Simulation summary

| crystal | space group | theory | result |
|---|---|---|---|
| orthorhombic calcium manganese oxide | Fddd, #70 | r2SCAN+U | cell volume V (Z = 16) 954.4 Å³ |
| monoclinic In2NbRu8Sc5 | P2/m, #10 | r2SCAN | cell volume V 259.2 Å³; number of formula units Z 1 |
| tetragonal MoRh4 | I4/mmm, #139 | r2SCAN | cell volume V (Z = 2) 140.7 Å³; volume per atom 14.07 Å³ |
| monoclinic MnNiS3Se | Cm, #8 | rev-vdW-DF2 | cell volume V 202.3 Å³; number of formula units Z 2; volume per atom 16.86 Å³ |
| monoclinic CdS2Zn | Cm, #8 | r2SCAN | cell volume V (16 atoms) 356.4 Å³ |
| triclinic C5H4N2O3Te2 | P-1, #2 | HSE06+D3(BJ) | cell volume V 430.0 Å³; number of atoms in the cell 32 |
| cubic CoCuRhTa | F-43m, #216 | r2SCAN-L | cell volume V 215.7 Å³; number of atoms in the cell 16 |
| YNiGa | Pnma | PBE | cell volume V 216.8 Å³; number of atoms in the cell 12; volume per atom 18.07 Å³ |